DFT results

Task: estimate the r2SCAN+rVV10 with HSE06 band edges result for the hexagonal NbN(10-10)/monoclinic TiS3(001) interface (remark: this method failed a lab check: a barrier's change between two metals on one substrate).
Answer: electron barrier 0.521 eV and hole barrier 0.566 eV